With DD-RSH-CAM, we obtain for Mg on Y's site in pyrochlore Y2Ge2O7 in Fd-3m (remark: further charges may be stable) an acceptor level (0/-) above Ev of 1.97 eV and an acceptor level (0/-) below Ec of 4.59 eV.
With r2SCAN, we obtain for LiMg4PdAu2 in R-3m a C_abs/V of a small sphere in water (400–700 nm) of 22 μm²/μm³ and a C_abs/V of a small sphere in water (700–1350 nm) of 2.3 μm²/μm³.
Calculations on La6Bi5Te in C2/m with r2SCAN+rVV10 yield a Vzz(Te) of 0.12 ×10²¹ V/m² and a η of the EFG at Te of 0.07.
Calculations on PbAcPuO6 in P-31c with r2SCAN+U yield an energy above the hull (EAH) of 220 meV atom⁻¹ and a ρ_calc of 8.55 g/cm³.
Calculations on a (0001)-oriented surface of MgIrAsO6 in P-31c (outermost layer a half-occupied layer of Mg, subsurface 3 O) with r2SCAN yield a surface formation energy of 0.77 J m⁻².
With r2SCAN+rVV10, we obtain for amorphous Si74B21Zr5 oxide (remark: a learned potential made the glass; the cells have voids) a high-frequency dielectric constant of 2.25 and an ε(0) of 4.16.
With r2SCAN, we obtain for a random alloy of MoC0.733P0.267 in P-6m2 a mixing enthalpy of 142.3 meV atom⁻¹, an interaction parameter Ω of 1.456 eV per shared site, a ρ_calc of 8.20 g/cm³ and a deviation from Vegard's law, (V − V_Vegard)/V_Vegard of 0.9 %.
Calculations on Th2Ta6O19 in P6_3/mcm with HSE06 yield a calculated Eg (direct) of 4.98 eV, a calculated band gap in the presence of spin-orbit coupling of 4.75 eV and a calculated Eg^dir (with SOC) of 4.88 eV.
Calculations on Sr2LaGaO in P4/mmm with r2SCAN+rVV10 yield a wavelength at the reflectance minimum of 400 nm and a reflectance at the dip of 36 %.
Calculations on holes in the valence band of Ba4RhSbO8 in Cmmm with HSE06 + SOC yield a maximum S²σ/τ at 300 K of 8.4 ×10¹⁰ W/(m K² s), a maximum S²σ/τ at 600 K of 15 ×10¹⁰ W/(m K² s) and a maximum S²σ/τ at 900 K of 16 ×10¹⁰ W/(m K² s).
With r2SCAN+rVV10 shifted to the HSE06 gap, we obtain for BiScIn2S6 in P2_1/m a RI (long-wavelength limit) of 2.70, an electronic part of the relative permittivity (εel) of 7.30, a refractive index at 589 nm of 2.96, a long-wavelength birefringence of 0.130, a birefringence at a wavelength of 589 nm of 0.164 and an energy at which direct absorption first reaches 1 per micrometre of 2.75 eV.
Calculations on Au(001) on Li2O(110) (antifluorite structure) with r2SCAN+rVV10 yield a metal–substrate distance of 2.27 Å.
Calculations on HoNbO4 in C2/c with r2SCAN shifted to the HSE06 gap (remark: 4f levels left out) yield an energy at which direct absorption first reaches 1 per micrometre of 5.40 eV, a calculated onset–gap separation (E_onset − E_gap) of 0.16 eV, an energy at which direct absorption first reaches 10 per micrometre of 5.68 eV, a 589 nm absorption coefficient due to k-conserving transitions of 0.00 per μm and a theoretical maximum power conversion efficiency of a 0.5 μm thick solar cell from direct absorption of 0.0 %.
With HSE06, we obtain for a P-site vacancy in β-zinc diphosphide (Wyckoff position 4e at (0.38, 0.57, 0.72)) (remark: further charges may be stable) a donor level (+/0) above Ev of 0.51 eV, a donor level (+/0) below Ec of 0.93 eV, an acceptor level (0/-) above Ev of 1.04 eV and an acceptor level (0/-) below Ec of 0.39 eV.
Calculations on a (100)-oriented surface of RbBa4Sb3O in I4/mcm (outermost layer 2 Ba, subsurface Sb, from the bulk band edges) with r2SCAN+rVV10 yield a surface IP of 2.45 eV.
Calculations on Ba6Sr3CaGe4N12 in P1 with HSE06 yield a total magnetic moment per atom of 0.00 Bohr magnetons per atom.